First-principles data

Crystal; Symmetry; System; Functional; Result; measured
2H-AlN; -; -2% biaxial strain in the (0001) plane; PBEsol on HSE06 bands+SOC; "electron mobility at 300 K (mean over directions) 783.8 cm²/(V s); electron mobility at 300 K (in the strained plane, on average) 844.6 cm²/(V s); electron mobility at 300 K (normal to the strained plane) 662.0 cm²/(V s)"; unstrained AlN (P63mc): electron mobility = 426 cm²/(V s)
AlBNAs; R3m; -; PBEsol on HSE06 bands+SOC; "electron mobility at 300 K (mean over directions) 386.9 cm²/(V s); electron mobility at 300 K (in the basal plane) 364.4 cm²/(V s); electron mobility at 300 K (along c) 431.8 cm²/(V s); electron mobility at 300 K (in the strained plane, on average) 364.4 cm²/(V s); electron mobility at 300 K (normal to the strained plane) 431.8 cm²/(V s)"; -